DFT results

| compound | space group | functional | result |
|---|---|---|---|
| MgZnO2 | Pm | PET-OMat-S (machine-learned potential) | volume of the conventional unit cell (16 atoms) 197.0 Å³ |
| Sc4ZrAu5 | Pmmm | DFT (r2SCAN) | unit cell volume 389.4 Å³; number of formula units Z 2 |
| Co3Ir | Pmmm | DFT (r2SCAN) | unit cell volume (4 atoms) 48.08 Å³ |
| Pt2Cu7 | Immm | hybrid DFT (HSE06) | volume of the unit cell (18 atoms) 231.2 Å³; volume per atom 12.85 Å³ |
| YSc3 | P63/mmc | DFT (r2SCAN) | unit-cell volume (8 atoms) 215.6 Å³ |
| Rb2NaAlF6 | P-3m1 | DFT (r2SCAN) | cell volume V 172.5 Å³; number of atoms in the cell 10; volume per atom 17.25 Å³ |
| SrPt2Zn3 | P6/mmm | r2SCAN+SOC | conventional cell volume (Z = 1) 109.7 Å³ |
| MgCdSi2P4 | I-4 | r2SCAN+D3(BJ)-ATM | unit cell volume (16 atoms) 332.9 Å³ |
| Cu3SbTe4 | C2/m | r2SCAN+rVV10 | volume of the conventional unit cell (16 atoms) 375.0 Å³; volume per atom 23.44 Å³ |
| KNiSbO4 | Cm | DFT (r2SCAN) | unit cell volume 201.6 Å³; number of atoms in the cell 14 |
| Bi4Ta9Nb3S24 | P-62m | hybrid DFT (HSE06) | cell volume V 820.0 Å³; number of formula units Z 1 |
| AgCrF5 | C2/c | DFT (r2SCAN) | conventional cell volume 373.5 Å³; number of atoms in the cell 28; volume per atom 13.34 Å³ |
| HfZr3O8 | C2/m | DFT-PBEsol | volume of the conventional unit cell (24 atoms) 258.4 Å³; volume per atom 10.77 Å³ |
| LiAgGa2Se4 | I-4 | MACE-MPA-0 (machine-learned potential) | unit cell volume (16 atoms) 400.2 Å³ |
| CdAgGaSe2S | P1 | hybrid DFT (HSE06) | unit-cell volume 303.7 Å³; number of atoms in the cell 12; volume per atom 25.31 Å³ |
| HfRhGe | P-62m | DFT-PBE | cell volume (Z = 3) 150.1 Å³ |
| MgZnSSe | P-4m2 | DFT-PBEsol | unit cell volume 179.7 Å³; number of formula units Z 2; volume per atom 22.47 Å³ |
| InGaS2 | P-3m1 | PBE+D3(BJ) | volume of the conventional unit cell 190.6 Å³; number of formula units Z 2 |
| LaCoCu4 | Cmmm | DFT (r2SCAN) | volume of the unit cell (Z = 2) 183.4 Å³ |
| stibnite (antimony(III) sulfide) | - | r2SCAN+rVV10 | unit cell volume (Z = 4) 494.2 Å³ |
| K3Cr2P3S12 | P21/c | r2SCAN+rVV10 | cell volume (80 atoms) 2056 Å³; volume per atom 25.70 Å³ |
| chalcostibite copper antimony disulphide | Pnma | hybrid DFT (HSE06) | cell volume 336.7 Å³; number of formula units Z 4 |
| Ag2Mn(CO3)2 | R-3 | r2SCAN+U+rVV10 | conventional cell volume (hexagonal axes, 33 atoms) 374.6 Å³ |
| Ni2Cu3 | C2/m | DFT (r2SCAN) | cell volume 110.0 Å³; number of formula units Z 2 |
| Ti2NbNi3Cu3Al3 | Imm2 | DFT (r2SCAN) | volume of the unit cell (Z = 2) 314.3 Å³ |
| BeHg3Te4 | I-42m | hybrid DFT (HSE06) | volume of the conventional unit cell 503.6 Å³; number of formula units Z 2 |
| Th3Cu4P4O2 | I4/mmm | DFT (r2SCAN) | unit cell volume 418.3 Å³; number of formula units Z 2; volume per atom 16.09 Å³ |
| CsLi3Ta3NbS12 | R-3 | DFT (r2SCAN) | unit-cell volume (hexagonal axes) 1199 Å³; number of formula units Z 3 |
| Ga2SeTe2 | R-3m | DFT (LDA) | unit cell volume (hexagonal axes, 15 atoms) 358.1 Å³ |
| MgZn2O3 | Cmc21 | hybrid DFT (HSE06) | volume of the unit cell 285.4 Å³; number of formula units Z 4 |
| Sr5SeS3Te | Cm | DFT-PBEsol | conventional cell volume 582.5 Å³; number of atoms in the cell 20 |
| Pt | Fm-3m | vdW-DF-cx | conventional cell volume (4 atoms) 60.65 Å³; volume per atom 15.16 Å³ |